First-principles data

With SCAN, we obtain for MnAl2O4 spinel [No. 227] (remark: in its own antiferromagnetic order) a magnetic moment per formula unit of 0.00 μB. Calculations on V3W5Cu2 [P-1] with DFT-r2SCAN (remark: the magnetic order is undecided) yield a net magnetic moment per formula unit of 0.36 μB.